G₀W₀@r²SCAN gives AlAsO4 in P3121 a lowest direct E_g^QP (G0W0 from r2SCAN) of 8.07 eV and a r2SCAN-based G0W0 direct–fundamental gap difference of 0.07 eV.
r²SCAN predicts that CdTl2GeTe4 in No. 121 has a ρ of 6.96 g/cm^3, a formation energy ΔE_cp relative to the most competing phases of -6 meV per atom and an E_coh of 2.62 eV per atom.
GGA-PBEsol gives NaCl-type YS (biaxially strained by +1.6% in the (001) plane) a basal-plane resistivity scaling figure of merit (ρ_0λ) of 10.17 10⁻¹⁶ Ω m², a c-axis resistivity–mean free path product of 9.668 10⁻¹⁶ Ω m², an E_strain of 8.701 meV per atom and an average in-plane stress (tensile positive) of 4.041 GPa.
r²SCAN predicts that Sr3TeO6 in R-3 has a net magnetization of 0.00 μ_B/atom.
r²SCAN+rVV10 predicts that BiLa in No. 225 has a ρ of 7.94 g/cm^3, a formation energy ΔE_cp relative to the most competing phases of -253 meV per atom, an E_coh of 4.69 eV per atom and a N(E_F) of 0.08 per eV per atom.
PBEsol, harmonic predicts that In2ErPmTe4 in No. 166 has a lowest Γ-point optical phonon frequency (PBEsol, negative if imaginary) of 37 1/cm, a PBEsol wavenumber of the highest mode at q = 0 with no LO-TO correction of 157 1/cm, a minimum phonon wavenumber over wave vectors that double the unit cell (DFT-PBEsol, negative when imaginary) of 23 1/cm, a most negative phonon frequency (PBEsol, 0 if no imaginary modes) of 0 1/cm, a maximum phonon frequency (PBEsol) of 157 1/cm and a PBEsol mean phonon frequency ⟨ω⟩ of 85 1/cm.
GGA-PBE predicts that ZrInKS4 in No. 11 has a formation enthalpy of -1.21 eV per atom.
r²SCAN predicts that IrThTe in No. 44 has a formation enthalpy of -0.96 eV per atom.
r²SCAN predicts that AlSb doped to 10^19.3 cm⁻³ with germanium and grown at 800 °C with the anion chemical potential a fraction 0 of the way from the anion-poor to the anion-rich limit has a log₁₀ of the hole density in cm⁻³ of 19.30, a log10 of the solubility limit in cm⁻³ of 20.32 and a chemical-potential supersaturation of -0.484 eV.
GGA-PBEsol predicts that GeSi3 in No. 115 (+4.5% [110]/[001] shear strain) has an E_strain of 9.191 meV per atom and a shear component of the stress tensor of 3.091 GPa.
r²SCAN+rVV10 predicts that TaHg4Cl6 in No. 6 has a net magnetization of 0.00 μ_B/atom.
r²SCAN predicts that PtBaRa7 in No. 107 has a V/N of 64.9 Å³ per atom.
In experiments on As2O3 (Fd-3m), the band gap is 4.0 eV (senarmontite type). HSE predicts that cubic As2O3 has a computed band gap E_g of 5.40 eV.
r²SCAN gives Heusler MnRh2Ge in No. 225 a V/N of 13.8 Å³ per atom.
GGA-PBEsol gives Ag3LaB2 in No. 191 (same cell size and shape as LaRh3B2) a c-axis resistivity–mean free path product of 7.911 10⁻¹⁶ Ω m².
rigid-ion Morse (force field) gives MgO (biaxially strained by -1.2% in the (111) plane) an E_strain of 3.041 meV per atom and an average in-plane stress (tensile positive) of -4.345 GPa.